At the LDA level, PbMgSe<sub>2</sub> (space group Pmn2<sub>1</sub>) shows a unit cell volume (8 atoms) of 191.4 Å³ and a volume per atom of 23.93 Å³.